Computed values

Crystal; Symmetry; Method; Remark; Energy relative to the composition-weighted average of Zr4Au4AlGa3 and Zr4Cu4AlGa3 in their P-43m forms [meV per atom]
Ga3AlAuCu3Zr4; R3m; DFT (LDA); doubtful: it includes the strain energy of another functional's geometry; 13.04